## SnGaCuNiLa (P4/nmm, no. 129)
r2SCAN results
unscreened plasma frequency: 3.81 eV
square root of the mean-square Fermi velocity: 4.71 ×10⁵ m/s
bulk resistivity × electron mean free path: 16.8 ×10⁻¹⁶ Ω m²
lowest free-carrier plasma energy: 2.74 eV
Drude plasma energy (maximum over directions): 4.25 eV
product of bulk resistivity and mean free path (ρ0λ) along the optimal axis: 13.4 ×10⁻¹⁶ Ω m²

## AuNi4La2Si3 (P-4m2, no. 115)
rSCAN results
average DOS within approximately ±0.2 eV of the Fermi level: 0.651 states/eV per atom

## GaGeCl (Cmcm, no. 63)
r2SCAN+rVV10 results
absolute value of eQV_zz/h at the germanium nucleus: 5.94 MHz
highest-frequency Ge NQR line: 0.988 MHz
electric field gradient Vzz at Cl: -13.8 ×10²¹ V/m²
Cl quadrupolar asymmetry parameter ηQ: 0.85
absolute value of eQV_zz/h at the chlorine nucleus: 27.3 MHz
highest-frequency Cl NQR line: 15.2 MHz

## InBa2O3F (P4/nmm, no. 129)
r2SCAN results
per-atom electron population of the occupied Ba(5p) states: 5.9
normalized first moment of the occupied Ba 5p projected density of states about the VBM: -11.14 eV
per-atom electron population of the occupied In(5s) states: 0.6
normalized first moment of the occupied In 5s projected density of states about the VBM: -5.04 eV
per-atom electron population of the occupied In(5p) states: 0.7
normalized first moment of the occupied In 5p projected density of states about the VBM: -3.04 eV

## PdTe (10-10)/NaN3 (01-12) interface
r2SCAN+rVV10 with HSE06 band edges results
remark: this method failed a lab check: a barrier's change between two metals on one substrate
electron barrier height: 3.83 eV
hole barrier height: 1.41 eV

## Ga3Pd2NiSc3 (P-62m, no. 189)
r2SCAN results
color coordinate L*: 79
CIE a*: -1
b* coordinate in CIELAB colour space: 7
C* (CIELAB color): 7

## Ti5Si3/AlGaAs2 (001) stack
r2SCAN with HSE06 band edges results
remark: this method failed a lab check: a barrier's change between two contacts on one III–V crystal; this method failed a lab check: a barrier's change between two nitrides or other such compounds on Si or Ge
electron barrier height: 0.72 eV
hole barrier height: 1.02 eV

## Mo2FeS4 (C2/c, no. 15)
r2SCAN results
band gap pressure coefficient: -10.6 meV/GPa
calculated band gap volume deformation potential: 1.04 eV
calculated dE_g^dir/d ln V: 1.59 eV
logarithmic derivative of the magnetic moment with respect to volume: 0.37
bulk modulus B: 98.3 GPa

## Cu3KCsRbP2 (R3m, no. 160), 1 + 1 superlattice
r2SCAN results
electron effective mass: 0.48 m_e

## AlLiS2 (Pna21, no. 33)
HSE06 results
calculated smallest direct band-gap energy Eg,dir: 5.37 eV
bandgap calculated with spin–orbit coupling (SOC): 5.31 eV

## TiIr2Ga (I4/mmm)
PBEsol results
softest optical mode frequency at q = 0 (negative if unstable): 117.8 cm^-1

## NiCN2 (Cmcm), neutral C-on-Ni antisite, 32-atom cell
B3LYP results
highest spin magnetic moment among all atomic sites: 1.593 μB

## Sb2AsS2 (C2/m), +3% biaxial strain in the (100) plane
HSE06+D3 results
lattice parameter a: 10.82 Å
cell parameter along the b axis: 4.050 Å
unit-cell edge length c: 12.84 Å
D_calc: 5.061 g cm⁻³
mean NN distance: 2.445 Å
shortest center-to-vertex distance in the As coordination polyhedron: 2.426 Å
lab value: unstrained Sb2AsS2 (pääkkönenite, C2/m): density = 5.21 g/cm³ (calculated from X-ray cell)

## Eu2Li6P5 (I4/mmm, no. 139)
r2SCAN results
magnetic moment: 1.01 Bohr magnetons per atom

## VCe3O6 (R-3, no. 148)
r2SCAN+U results
volume per atom: 15.1 A^3/atom

## GaV2N (R3m, no. 160)
r2SCAN results
volume per atom: 11.5 A^3/atom

## C4F6 (R-3m, no. 166), at 6 GPa
HSE06+BSE results
binding energy of the first direct exciton: 4.204 eV
lowest bright exciton energy: 6.173 eV
BSE refractive index at 589 nm: 1.579

## Al3RhRu2 (Cmmm, no. 65)
r2SCAN results
⟨V_Bader⟩(Ru): 21.8 Å³
⟨V_Bader⟩(Rh): 20.9 Å³
⟨V_Bader⟩(Al): 5.0 Å³

## ScAu5 (P-62m)
r2SCAN results
shortest Au–Au bond length: 2.86 Å
nearest-neighbour Sc–Au distance: 2.91 Å

## InScS3 (Cmc21, no. 36), at 600 K
r2SCAN+rVV10 results
median mean free path Λ of thermal energy carriers: 25 nm
median group velocity of heat-carrying phonons: 2.2 km s⁻¹
median phonon lifetime (heat-carrying modes): 8.0 ps

## ordered RuBr1.5Cl1.5 (Pm, no. 6)
r2SCAN+rVV10 results
nearest-neighbour Ru–Cl distance: 2.35 Å
nearest-neighbour Ru–Br distance: 2.48 Å

## ordered Ga0.5Al1.5O3 (P-1, no. 2)
r2SCAN results
elastic tensor component C44: 134 GPa
elastic tensor component C55: 120 GPa
elastic tensor component C66: 66.8 GPa
elastic tensor component C14: -0.2 GPa
elastic tensor component C15: -22.2 GPa
elastic tensor component C16: -0.1 GPa

## In3RhMg2 (R-3m, no. 166)
PBEsol+DMFT results
long-time d-shell moment in the paramagnet (maximum over sites): 0.041 μB
max. d-shell μ_inst: 1.077 μB
quasiparticle mass renormalization: 1.038

## (131)-oriented IrBaAs2 surface (Cmcm, no. 63)
r2SCAN results
work function: 3.43 eV

## 2H-TaSe2 (P63/mmc, no. 194), Nb_Ta center, 1 in 8
rVV10 results
remark: doubtful: the cells may differ in a second way, such as a distortion that only some of them made, so their differences needn't come from the stated change
average DOS within approximately ±0.4 eV of the Fermi level: 0.674 states/eV per atom

## Sr3P4 (100)/ThOTe (001) stack
r2SCAN+rVV10 results
shortest distance across the interface: 2.52 Å

## Y3SbBi2 (P-3m1)
r2SCAN results
volume per atom: 31.0 A^3/atom

## Mg4SnSe6 (Cc)
r2SCAN+rVV10 results
effective mass of holes at 4° to the a-axis: 1.7 m_e
hole eff. mass (b direction): 2.5 m_e
m* of holes at 4° from the normal to (001): 3.1 m_e

## (0001)-oriented Zr3Te2S4 surface (P-3m1, no. 164), slab: large
the study of adsorption in HSE06+D4 (starting from r2SCAN+rVV10's structures) results
energy change on hydrogen adsorption using the HSE06 hybrid functional with Grimme's D4 dispersion: 0.95 eV

## In4N2PSb (P3m1), -3% biaxial strain in the (0001) plane
HSE06 results
calculated band gap Eg: 0.00 eV

## Zn2PCl (I-42d)
r2SCAN results
modulus of rigidity (G): 15 GPa
Young's modulus: 41 GPa

## Ga2ZnSeS3 (P1, no. 1)
r2SCAN results
remark: signs depend on the cell's orientation
r32 Pockels coefficient: -0.09 pm/V
r12 Pockels coefficient: 0.07 pm/V
r43 Pockels coefficient: -0.05 pm/V
r62 Pockels coefficient: 0.04 pm/V
r33 Pockels coefficient: 0.03 pm/V
r21 Pockels coefficient: -0.03 pm/V